- K3Pt5Ge (Imma): r2SCAN meta-GGA conventional cell volume 699.1 Å³, number of formula units Z 4, volume per atom 19.42 Å³
- Ba6SnPbO2 (Fm-3m): GGA-PBE (remark: doubtful) conventional cell volume 1359 Å³, number of formula units Z 4